Simulation summary

PBEsol+DMFT run on Mn2W5 (C2/m) finished: coefficient of the T-linear term in the electronic heat capacity = 47.404 mJ/(mol K²)
PBEsol+DMFT run on NbW2Co4 (I4mm) finished: coefficient of the T-linear term in the electronic heat capacity = 92.82 mJ/(mol K²)